Calculated properties

r2SCAN+rVV10 with HSE06 band edges predicts that a Li-on-Cd substitution (Li_{Cd}) in tetragonal ordered Mg0.75Cd0.25Te (#115) (optimal growth conditions for forming the defect) (remark: further charges may be stable) has an E_f(q = +1, EF = E_VBM) of 1.06 eV, an E_f(q = 0, EF = E_VBM) of 0.92 eV and an E_f(q = -1, EF = E_VBM) of 1.54 eV.
r2SCAN+rVV10 with HSE06 band edges gives an Ag-on-Ca antisite defect (Ag_{Ca}) in monoclinic CaAgSbTe3 (#11) (optimal growth conditions for forming the defect) an E_f(q = 0, EF = E_VBM) of 0.37 eV, an E_f(q = -1, EF = E_VBM) of 0.37 eV, an E_f(q = -2, EF = E_VBM) of 2.01 eV and an E_f(q = -3, EF = E_VBM) of 3.38 eV.
r2SCAN+rVV10 with HSE06 band edges gives a N-on-Se substitution (N_{Se}) in skippenite (Bi2TeSe2) (optimal growth conditions for forming the defect) an E_f(q = +3, EF = E_VBM) of 2.79 eV, an E_f(q = +2, EF = E_VBM) of 3.36 eV, an E_f(q = +1, EF = E_VBM) of 3.46 eV and an E_f(q = -1, EF = E_VBM) of 3.53 eV.
r2SCAN with HSE06 band edges gives an As-on-Si substitution (As_{Si}) in K2NiF4-type calcium orthosilicate (optimal growth conditions for forming the defect) an E_f(q = +1, EF = E_VBM) of -1.82 eV, an E_f(q = 0, EF = E_VBM) of 2.45 eV and an E_f(q = -1, EF = E_VBM) of 6.30 eV.
r2SCAN+rVV10 with HSE06 band edges gives a Se-on-Te substitution (Se_{Te}) in monoclinic Nb2SiTe4 (#14) (Wyckoff 4e, fractional coordinates (0.12, 0.73, 0.88), defect formation energy minimized over allowed chemical potentials) an E_f(q = +2, EF = E_VBM) of 0.69 eV and an E_f(q = 0, EF = E_VBM) of 0.07 eV.
r2SCAN+rVV10 with HSE06 band edges gives a Ta-on-Hf substitution (Ta_{Hf}) in rhombohedral HfS2 (hafnium(IV) sulfide) (#166) (optimal growth conditions for forming the defect) (remark: further charges may be stable) an E_f(q = +1, EF = E_VBM) of -0.78 eV.
r2SCAN with HSE06 band edges predicts that Si on P's site in MnP4 (Cc) (site 4a at 0.03 0.42 0.76, in the growth that favours it most) has an E_f(q = 0, EF = E_VBM) of 1.23 eV and an E_f(q = -1, EF = E_VBM) of 1.27 eV.
r2SCAN+rVV10 with HSE06 band edges gives a Si-on-Al substitution (Si_{Al}) in tetragonal CaAl2Te4 (#125) (growth environment most conducive to this defect, lattice site 2c (0.75, 0.25, 0)) an E_f(q = +1, EF = E_VBM) of -0.51 eV.
r2SCAN with HSE06 band edges gives an Al-on-Zn substitution (Al_{Zn}) in orthorhombic Mg2ZnSeS2 (#36) (optimal growth conditions for forming the defect) (remark: further charges may be stable) an E_f(q = +1, EF = E_VBM) of -2.45 eV and an E_f(q = -1, EF = E_VBM) of 5.09 eV.
r2SCAN+rVV10 with HSE06 band edges gives a Mo self-interstitial (Mo_{i}) in monoclinic ZrMo2O8 (zirconium(IV) molybdate) (#12) (optimal growth conditions for forming the defect) (remark: further charges may be stable) an E_f(q = 0, EF = E_VBM) of 5.24 eV.
r2SCAN with HSE06 band edges gives a S-on-P antisite defect (S_{P}) in rhombohedral ZnInPS (#160) (optimal growth conditions for forming the defect) an E_f(q = +1, EF = E_VBM) of -0.91 eV, an E_f(q = 0, EF = E_VBM) of 0.76 eV and an E_f(q = -1, EF = E_VBM) of 2.99 eV.
r2SCAN+rVV10 with HSE06 band edges gives a Te-on-Zn antisite defect (Te_{Zn}) in orthorhombic ZnBeTe2 (#31) (optimal growth conditions for forming the defect) an E_f(q = +2, EF = E_VBM) of 1.62 eV, an E_f(q = +1, EF = E_VBM) of 1.68 eV, an E_f(q = 0, EF = E_VBM) of 2.10 eV, an E_f(q = -1, EF = E_VBM) of 3.42 eV and an E_f(q = -2, EF = E_VBM) of 4.83 eV.
r2SCAN+rVV10 with HSE06 band edges gives a Nb-on-Ag antisite defect (Nb_{Ag}) in cubic Ag3NbS4 (#215) (optimal growth conditions for forming the defect) an E_f(q = +2, EF = E_VBM) of 2.20 eV, an E_f(q = +1, EF = E_VBM) of 2.02 eV, an E_f(q = 0, EF = E_VBM) of 2.93 eV and an E_f(q = -1, EF = E_VBM) of 5.08 eV.
r2SCAN+rVV10 with HSE06 band edges predicts that In on Cd's site in CdSnSbP (Cc) (in the growth that favours it most) has an E_f(q = +1, EF = E_VBM) of -0.13 eV and an E_f(q = 0, EF = E_VBM) of 0.46 eV.
r2SCAN with HSE06 band edges predicts that an Ag interstitial (Ag_{i}) in cubic yttrium sesquioxide (#206) (optimal growth conditions for forming the defect) has an E_f(q = +3, EF = E_VBM) of -0.97 eV, an E_f(q = +2, EF = E_VBM) of -0.35 eV, an E_f(q = +1, EF = E_VBM) of 0.68 eV and an E_f(q = -1, EF = E_VBM) of 10.12 eV.
r2SCAN+rVV10 with HSE06 band edges gives a Mg-on-In substitution (Mg_{In}) in monoclinic AgCdInSe3 (#8) (optimal growth conditions for forming the defect) (remark: further charges may be stable) an E_f(q = -1, EF = E_VBM) of 0.82 eV.
r2SCAN with HSE06 band edges gives As on Si's site in rhombohedral Ca3SiO5 (R3m) (site 3a at 0 0 0.44, in the growth that favours it most) (remark: further charges may be stable; The perfect crystal gains by a distortion that a defect or a carrier set off in another calculation, so it is probably unstable at 0 K, and these numbers are for the undistorted form) an E_f(q = +1, EF = E_VBM) of -1.90 eV, an E_f(q = 0, EF = E_VBM) of 1.66 eV, an E_f(q = -1, EF = E_VBM) of 4.11 eV, an E_f(q = -2, EF = E_VBM) of 8.49 eV and an E_f(q = -3, EF = E_VBM) of 12.90 eV.
r2SCAN with HSE06 band edges gives a S vacancy defect (Vac_{S}) in monoclinic Ag2ZnIn2S5 (#8) (Wyckoff 2a (0.71, 0, 0.47), at the chemical potential limit that most favors the defect) an E_f(q = +2, EF = E_VBM) of 0.98 eV, an E_f(q = 0, EF = E_VBM) of 1.10 eV, an E_f(q = -1, EF = E_VBM) of 2.24 eV and an E_f(q = -2, EF = E_VBM) of 3.82 eV.
r2SCAN with HSE06 band edges gives a Zr-on-Sc substitution (Zr_{Sc}) in monoclinic YScO2Se (#11) (optimal growth conditions for forming the defect) (remark: further charges may be stable) an E_f(q = +1, EF = E_VBM) of -2.08 eV and an E_f(q = 0, EF = E_VBM) of 0.76 eV.
r2SCAN with HSE06 band edges gives Cu on In's site in Cu2InAlS4 (I-42m) (in the growth that favours it most) an E_f(q = 0, EF = E_VBM) of 0.91 eV, an E_f(q = -1, EF = E_VBM) of 1.14 eV and an E_f(q = -2, EF = E_VBM) of 2.64 eV.
r2SCAN with HSE06 band edges gives a Li vacancy defect (Vac_{Li}) in monoclinic Li2Ti6O13 (lithium hexatitanate) (#12) (optimal growth conditions for forming the defect) an E_f(q = +2, EF = E_VBM) of -0.41 eV and an E_f(q = -1, EF = E_VBM) of 3.08 eV.
r2SCAN+rVV10 with HSE06 band edges gives a Se-on-Cd antisite defect (Se_{Cd}) in monoclinic HgCd2Se3 (#9) (Wyckoff 4a (0.5, 0.08, 0.5), at the chemical potential limit that most favors the defect) (remark: further charges may be stable) an E_f(q = +2, EF = E_VBM) of 0.92 eV, an E_f(q = +1, EF = E_VBM) of 1.08 eV and an E_f(q = 0, EF = E_VBM) of 1.51 eV.
r2SCAN with HSE06 band edges predicts that Sb on Bi's site in Ba2BiSbO6 (C2/m) (in the growth that favours it most) (remark: further charges may be stable) has an E_f(q = +2, EF = E_VBM) of -2.45 eV, an E_f(q = +1, EF = E_VBM) of -0.54 eV and an E_f(q = 0, EF = E_VBM) of 0.67 eV.
r2SCAN+rVV10 with HSE06 band edges predicts that interstitial Rb in Rb2Mg5As4 (Cmcm) (in the growth that favours it most) has an E_f(q = +1, EF = E_VBM) of 1.63 eV and an E_f(q = 0, EF = E_VBM) of 3.71 eV.
r2SCAN with HSE06 band edges predicts that a Mn-on-Mo substitution (Mn_{Mo}) in alpha-dibismuth trimolybdenum dodecaoxide (Wyckoff 4e, fractional coordinates (0.26, 0.13, 0.8), defect formation energy minimized over allowed chemical potentials) has an E_f(q = -1, EF = E_VBM) of 4.11 eV, an E_f(q = -2, EF = E_VBM) of 6.57 eV and an E_f(q = -3, EF = E_VBM) of 9.19 eV.
r2SCAN+rVV10 with HSE06 band edges gives an Al-on-Zn substitution (Al_{Zn}) in triclinic ZnIn2Se2S2 (#1) (optimal growth conditions for forming the defect) an E_f(q = +1, EF = E_VBM) of -1.12 eV, an E_f(q = 0, EF = E_VBM) of 1.04 eV and an E_f(q = -1, EF = E_VBM) of 3.78 eV.
r2SCAN+rVV10 with HSE06 band edges predicts that a Br-on-Se substitution (Br_{Se}) in tetragonal BiIn2Se4 (#126) (optimal growth conditions for forming the defect) (remark: further charges may be stable) has an E_f(q = +1, EF = E_VBM) of -0.59 eV and an E_f(q = -1, EF = E_VBM) of 2.92 eV.
r2SCAN with HSE06 band edges gives substitutional Tb on the Cu site in monoclinic CuBSeS (Cc, #9) (at the chemical potential limit most favorable to the defect) (remark: further charges may be stable) an E_f(q = +2, EF = E_VBM) of 2.61 eV, an E_f(q = +1, EF = E_VBM) of 4.07 eV and an E_f(q = 0, EF = E_VBM) of 5.60 eV.
r2SCAN with HSE06 band edges predicts that a C-on-O substitution (C_{O}) in monoclinic CaO2 (calcium dioxide) (#15) (in equilibrium with the host's decomposition products) (remark: further charges may be stable) has an E_f(q = +2, EF = E_VBM) of 4.12 eV, an E_f(q = +1, EF = E_VBM) of 5.33 eV and an E_f(q = 0, EF = E_VBM) of 6.13 eV.
r2SCAN with HSE06 band edges gives an O self-interstitial (O_{i}) in tetragonal Ba3Y2O6 (#139) (optimal growth conditions for forming the defect) (remark: further charges may be stable) an E_f(q = -2, EF = E_VBM) of 2.91 eV.
r2SCAN with HSE06 band edges predicts that a S-on-Zn antisite defect (S_{Zn}) in tetragonal Zn2OS (#122) (optimal growth conditions for forming the defect) (remark: further charges may be stable) has an E_f(q = +2, EF = E_VBM) of 1.15 eV, an E_f(q = +1, EF = E_VBM) of 2.21 eV and an E_f(q = 0, EF = E_VBM) of 3.23 eV.
r2SCAN with HSE06 band edges predicts that S on As's site in CaGa2As2 (P63/mmc) (in the growth that favours it most) has an E_f(q = +1, EF = E_VBM) of 1.86 eV.